DFT results

compound  symmetry  case  method  remark  mean lattice thermal conductivity in r2SCAN+U with dispersion forces at 300 K [W/(m K)]  lattice thermal conductivity in its worst direction at 300 K by the Boltzmann equation in r2SCAN+U [W/(m K)]  ratio of the best direction's lattice thermal conductivity to the worst's at 300 K by the Boltzmann equation in r2SCAN+U
GaMoF6  R-3  temperature: 300  Boltzmann equation in r2SCAN+U+rVV10  without scattering by spins  11.9  10.43  1.43